Simulation summary

According to rev-vdW-DF2, CuAs2Te2 (space group R-3m, rhombohedral) has a volume of the conventional unit cell (hexagonal axes, Z = 3) of 337.5 Å³ and a volume per atom of 22.50 Å³. At the r²SCAN level, SnFe3Ba4O12 (space group Im-3, cubic) shows a volume of the conventional unit cell (40 atoms) of 515.6 Å³ and a volume per atom of 12.89 Å³. At the PBEsol level, NaK3Rb2Cs2S4 (space group Fmm2, orthorhombic) shows a volume of the conventional unit cell (48 atoms) of 1566 Å³. At the r2SCAN+U level, Co2(CO3)(OH)2 (space group P21/c, monoclinic) shows a volume of the conventional unit cell (40 atoms) of 355.2 Å³. At the r²SCAN level, Al4NiMnY2 (space group Amm2, orthorhombic) shows a volume of the conventional unit cell of 295.4 Å³ and a number of formula units Z of 2. According to PBE, AlY2N3 (space group C2/m, monoclinic) has a volume of the conventional unit cell of 315.8 Å³ and a number of atoms in the cell of 24. At the r²SCAN level, URhB4 (space group Cmmm) shows a volume of the conventional unit cell of 247.7 Å³ and a number of formula units Z of 4. At the r²SCAN level, ScGa5B6O18 (space group C2, monoclinic) shows a volume of the conventional unit cell (Z = 4) of 1057 Å³. At the r2SCAN+U level, CrAsO3 (space group Pnma, orthorhombic) shows a volume of the conventional unit cell (Z = 4) of 211.2 Å³. According to r²SCAN, HfH2Se2 (space group C2/m) has a volume of the conventional unit cell (10 atoms) of 234.8 Å³. At the vdW-DF-C09 level, Mn2C (space group P63/mmc, hexagonal) shows a volume of the conventional unit cell (6 atoms) of 52.07 Å³. At the HSE12 level, Ti2Zr3HfN6 (space group P-3m1, trigonal) shows a volume of the conventional unit cell (12 atoms) of 131.2 Å³ and a volume per atom of 10.94 Å³.